Simulation summary

[DFT-PBEsol] ScMg2SbO6 [R3, No. 146]: compression modulus = 167 GPa